Q: What does r2SCAN+U+rVV10 give for CrO(PO₄) [P4/n]?
A: The m_e* is 3.40 m_e.

Q: What does r2SCAN+rVV10 give for the francium osmium oxide Fr₄OsO₄ [I4/m]?
A: The m_e* is 9.70 m_e.

Q: What does DFT (r2SCAN) give for monoclinic lanthanum dititanate?
A: The m_e* is 2.10 m_e.

Task: estimate the DFT (r2SCAN) result for the lithium cadmium niobium oxide LiCdNbO₄ [Cmcm].
Answer: m_e* 0.76 m_e

Task: estimate the r2SCAN+rVV10 result for the copper indium gallium telluride CuInGa₄Te₈ [P4̄2m].
Answer: m_e* 0.24 m_e

Q: What does r2SCAN+rVV10 give for BiSbTe2S [R3m]?
A: The m_e* is 0.13 m_e.

Q: What does r2SCAN+rVV10 give for the cesium potassium calcium chloride CsKCaCl₄ [I4mm]?
A: The m_e* is 0.47 m_e.

Q: What does DFT (r2SCAN) give for MgIn2O4 [Cm]?
A: The m_e* is 0.26 m_e.

Task: estimate the DFT (r2SCAN) result for the lithium tantalum ruthenium silicide LiTaRuSi [F4̄3m].
Answer: m_e* 0.37 m_e

Task: estimate the DFT (PBEsol) result for the beryllium zinc selenide Be₂Zn₃Se₅ [R3m].
Answer: m_e* 0.14 m_e

Q: What does TASK give for Cd4STe3 [P-43m] (on the lattice of Hg4STe3)?
A: The m_e* is 0.15 m_e.

Task: estimate the DFT (r2SCAN) result for Ba₂VS₃F₂ [Pnma].
Answer: m_e* 9.30 m_e

Q: What does r2SCAN+rVV10 give for Pb₄O₂SCl₂ [C2/m]?
A: The m_e* is 0.29 m_e.

Task: estimate the DFT (r2SCAN) result for pachnolite (NaCaAlF₆·H₂O).
Answer: m_e* 0.56 m_e

Q: What does r2SCAN+U give for MgMnV2O6 [C2/c]?
A: The m_e* is 7.90 m_e.

Q: What does r2SCAN+U give for NaUO(PO₄) [C2/c]?
A: The m_e* is 7.90 m_e.